First-principles data

monoclinic BiSe₂ (bismuth diselenide) (C2/m, no. 12), for T = 600 K by r2SCAN+rVV10 → 50% thermal conductivity accumulation frequency at 100 nm grain size 32 cm⁻¹, 90% thermal conductivity accumulation frequency at 100 nm grain size 95 cm⁻¹
rhombohedral Ni₃PdO₆ (R3, no. 146), for T = 300 K by r2SCAN+U → 50% thermal conductivity accumulation frequency at 100 nm grain size 117 cm⁻¹, 90% thermal conductivity accumulation frequency at 100 nm grain size 212 cm⁻¹
wurtzite-stannite Cu₂MnSiS₄, for T = 600 K by r²SCAN → 50% thermal conductivity accumulation frequency at 100 nm grain size 45 cm⁻¹, 90% thermal conductivity accumulation frequency at 100 nm grain size 78 cm⁻¹
monoclinic Li₅TcO₆ (C2/m, no. 12), for T = 300 K by r²SCAN → 50% thermal conductivity accumulation frequency at 100 nm grain size 108 cm⁻¹, 90% thermal conductivity accumulation frequency at 100 nm grain size 346 cm⁻¹
cubic Ba₂AlTaO₆ (barium aluminum tantalate) (Fm-3m, no. 225), for T = 600 K by r²SCAN → 50% thermal conductivity accumulation frequency at 100 nm grain size 90 cm⁻¹, 90% thermal conductivity accumulation frequency at 100 nm grain size 341 cm⁻¹
Dy3Au3Sb4 (I-43d), at 300 K by r²SCAN → 50% thermal conductivity accumulation frequency at 100 nm grain size 32 cm⁻¹, 90% thermal conductivity accumulation frequency at 100 nm grain size 88 cm⁻¹
orthorhombic MgTi₂O₅ (magnesium dititanate) (Cmcm, no. 63), for T = 600 K by r²SCAN → 50% thermal conductivity accumulation frequency at 100 nm grain size 139 cm⁻¹, 90% thermal conductivity accumulation frequency at 100 nm grain size 668 cm⁻¹
magnesium scandium sulfide thiospinel, for T = 600 K by r²SCAN → 50% thermal conductivity accumulation frequency at 100 nm grain size 71 cm⁻¹, 90% thermal conductivity accumulation frequency at 100 nm grain size 230 cm⁻¹